First-principles data

Q: What does r2SCAN+rVV10 shifted to the HSE06 gap give for ScNH3Br3 (P-1, No. 2)?
A: The long-wavelength index of refraction is 1.86, the electronic part of the relative permittivity (εel) is 3.46, the n at 589 nm is 1.91, the birefringence Δn at long wavelengths is 0.062, the optical anisotropy Δn (589 nm) is 0.071 and the constringence is 23.